DFT results

Task: estimate the PET-OMat-S (machine-learned potential) result for the barium palladium phosphide BaPd2P2 (P4/mmm).
Answer: cell volume 106.6 Å³, number of atoms in the cell 5 and volume per atom 21.31 Å³

Q: What does DFT-HSE06 give for the sodium copper telluride NaCuTe (P4/nmm)?
A: The cell volume (Z = 2) is 137.6 Å³.

Q: What does DFT-PBEsol give for MgAl2S4 (C2221)?
A: The cell volume is 619.6 Å³ and the number of atoms in the cell is 28.

Q: What does r2SCAN+U give for the strontium cobalt oxide Sr2Co2O5 (Pbam)?
A: The cell volume is 227.5 Å³ and the number of atoms in the cell is 18.

Task: estimate the AM05 result for ZrPdAuZn (F-43m).
Answer: cell volume (16 atoms) 266.4 Å³ and volume per atom 16.65 Å³

Task: estimate the HISS result for the nickel molybdenum phosphide NiMoP2 (P63/mmc).
Answer: cell volume (8 atoms) 103.5 Å³

Task: estimate the DFT-r2SCAN result for intermetallic CaLa2Y2 (R-3m).
Answer: cell volume (hexagonal axes) 559.4 Å³, number of atoms in the cell 15 and volume per atom 37.29 Å³

Task: estimate the r2SCAN+rVV10 result for CuC4NH3I (P-1).
Answer: cell volume 252.8 Å³, number of formula units Z 2 and volume per atom 12.64 Å³

Task: estimate the PBE+D4 result for BaCl2 (P-62m).
Answer: cell volume (Z = 3) 268.9 Å³ and volume per atom 29.88 Å³

Q: What does DFT-r2SCAN give for Ba2O(O2) (C2/m)?
A: The cell volume (Z = 16) is 1487 Å³.

Q: What does MACE-MPA-0 (machine-learned potential) give for the lead gallium tin hydride PbGaSnH (P3m1)?
A: The cell volume (4 atoms) is 87.13 Å³ and the volume per atom is 21.78 Å³.

Q: What does r2SCANh give for Li2ZnBe2Se4 (P-4m2)?
A: The cell volume (Z = 1) is 164.5 Å³ and the volume per atom is 18.28 Å³.

Task: estimate the r2SCAN+rVV10 result for C16H12N4S2 (P-1).
Answer: cell volume (68 atoms) 704.5 Å³

Q: What does r2SCAN+rVV10 give for Rb2FeIO6 (Fm-3m)?
A: The cell volume is 503.2 Å³ and the number of formula units Z is 4.

Task: estimate the PET-MAD-S 1.6 (machine-learned potential) result for the tantalum zirconium tungsten silicide TaZrWSi6 (Fmm2).
Answer: cell volume (36 atoms) 527.1 Å³

Q: What does revPBE+D3 give for the lithium magnesium vanadium oxide LiMgVO4 (Cmcm)?
A: The cell volume (28 atoms) is 299.9 Å³ and the volume per atom is 10.71 Å³.